{"formula": "Mo3Nb2", "sg": "R-3m", "xc": "PBEsol", "softest optical mode frequency at q = 0 (negative if unstable) [cm⁻¹]": 199.3}
{"formula": "CsErS2", "sg": "R-3m", "case": "-1.2% biaxial strain in the (0001) plane", "xc": "PET-OMat-S (machine-learned potential)", "softest optical mode frequency at q = 0 (negative if unstable) [cm⁻¹]": 51.88}
{"formula": "TiAlC2", "sg": "P4/mmm", "case": "on the lattice of HfAlC2", "xc": "PET-OMAD-S (machine-learned potential)", "softest optical mode frequency at q = 0 (negative if unstable) [cm⁻¹]": -32.78}
{"formula": "Zn3SnS2Se2", "sg": "Cmm2", "xc": "PBEsol", "softest optical mode frequency at q = 0 (negative if unstable) [cm⁻¹]": 37.27, "mean high-frequency relative permittivity": 8.916, "n∞ (orientational average)": 2.986}
{"formula": "Zr3N2", "sg": "R-3m", "case": "-1.2% axial strain in the [1-100] direction", "xc": "PET-MAD-S 1.6 (machine-learned potential)", "softest optical mode frequency at q = 0 (negative if unstable) [cm⁻¹]": 102.1}
{"formula": "CdMg2I6", "sg": "C2/m", "xc": "PET-OMat-S+D3(BJ) (machine-learned potential)", "softest optical mode frequency at q = 0 (negative if unstable) [cm⁻¹]": 35.61}
{"formula": "Sn2NbZrSb2", "sg": "P4mm", "xc": "HSE06", "softest optical mode frequency at q = 0 (negative if unstable) [cm⁻¹]": 84.86}
{"formula": "Ni4RhTa", "sg": "F-43m", "case": "+1.5% (001) biaxial strain, out-of-plane dimension fixed", "xc": "PBEsol", "softest optical mode frequency at q = 0 (negative if unstable) [cm⁻¹]": 101.9}
{"formula": "SnCaAg2Se4", "sg": "I-42m", "xc": "SevenNet-l3i5 (machine-learned potential)", "softest optical mode frequency at q = 0 (negative if unstable) [cm⁻¹]": 25.13}
{"formula": "ordered ZnS0.2Se0.8", "sg": "R3m", "xc": "PBEsol", "softest optical mode frequency at q = 0 (negative if unstable) [cm⁻¹]": 37.88}
{"formula": "RuNbSi", "sg": "P-6m2", "case": "(10-10) biaxial strain, ε = +2%", "xc": "rev-vdW-DF2", "softest optical mode frequency at q = 0 (negative if unstable) [cm⁻¹]": 120.4}
{"formula": "RbO2Cl", "sg": "Cmcm", "case": "[001], [100] shear strain component = +3.6%", "xc": "r²SCAN+D4", "softest optical mode frequency at q = 0 (negative if unstable) [cm⁻¹]": 24.24, "mean high-frequency relative permittivity": 2.485, "n∞ (orientational average)": 1.577}